| Formula | Space group | Theory | Result |
|---|---|---|---|
| LuSiO | R-3m, No. 166 | TM | cell volume V (hexagonal axes, Z = 6) 289.3 Å³; volume per atom 16.07 Å³ |
| AlZn2SbN4 | I-4, No. 82 | r2SCANh | cell volume V (Z = 2) 193.4 Å³ |
| cadmium zinc tin oxide (CdZnSnO4) | Pmma, No. 51 | PBE | cell volume V (14 atoms) 186.8 Å³; volume per atom 13.34 Å³ |
| intermetallic Mn4Ga | R-3m, No. 166 | r2SCAN | cell volume V (hexagonal axes) 218.6 Å³; number of formula units Z 3 |
| intermetallic FeCo3 | P-6m2, No. 187 | PET-OMat-S (machine-learned potential) | cell volume V (Z = 1) 43.13 Å³; volume per atom 10.78 Å³ |
| NbSi4C5 | P3m1 | PBEsol | cell volume V 110.6 Å³; number of atoms in the cell 10; volume per atom 11.06 Å³ |
| nickel aluminum fluoride (NiAlF5) | Immm, No. 71 | r2SCAN+U | cell volume V 158.8 Å³; number of atoms in the cell 14 |
| Co8Pt | I4/mmm | MACE-MPA-0 (machine-learned potential) | cell volume V 207.8 Å³; number of formula units Z 2 |
| titanium molybdenum gallium carbide (TiMoGaC) | P6_3mc, No. 186 | r2SCAN | cell volume V 106.1 Å³; number of formula units Z 2 |
| sodium gold bromide (NaAuBr4) | P-1, No. 2 | r2SCAN+rVV10 | cell volume V (Z = 1) 175.7 Å³ |
| rutile SnO2 | - | BEEF-vdW | cell volume V (Z = 2) 75.96 Å³ |
| MgSe2O5 | C2/c, No. 15 | SevenNet-l3i5 (machine-learned potential) | cell volume V (Z = 4) 451.7 Å³; volume per atom 14.12 Å³ |
| Pb4BiSbBr2 | P-1 | PBEsol | cell volume V (Z = 2) 523.4 Å³; volume per atom 32.71 Å³ |
| GeBi2Se4 | R-3m, No. 166 | PBEsol | cell volume V (hexagonal axes, 21 atoms) 517.1 Å³ |
| intermetallic Ni4Zn3In | R-3m, No. 166 | r2SCAN | cell volume V (hexagonal axes) 300.0 Å³; number of atoms in the cell 24 |
| aluminum telluride (Al2Te3) | Cc, No. 9 | HSE06 | cell volume V (20 atoms) 651.4 Å³; volume per atom 32.57 Å³ |
| intermetallic Hf3NiIr2Al3 | P-62m, No. 189 | r2SCAN | cell volume V (9 atoms) 147.9 Å³ |
| intermetallic YScCo2Ga10 | Pmmm, No. 47 | PET-OMat-S (machine-learned potential) | cell volume V 237.0 Å³; number of atoms in the cell 14 |
| RhNi2Mg3 | P4/mmm | r2SCAN | cell volume V (Z = 1) 84.38 Å³ |
| CdAlPSe | R3m | PBEsol | cell volume V (hexagonal axes) 284.4 Å³; number of formula units Z 3 |
| Li2InMnSe4 | P2/m | PET-OMat-S (machine-learned potential) | cell volume V 165.2 Å³; number of formula units Z 1 |
| C17H13ClN4O | P-1, No. 2 | r2SCAN+rVV10 | cell volume V (Z = 2) 717.1 Å³; volume per atom 9.960 Å³ |
| NaBiS2 | I41/amd | r2SCAN | cell volume V 375.4 Å³; number of formula units Z 4; volume per atom 23.46 Å³ |
| MoCs2OF5 | I4mm, No. 107 | PBEsol | cell volume V (18 atoms) 375.0 Å³; volume per atom 20.83 Å³ |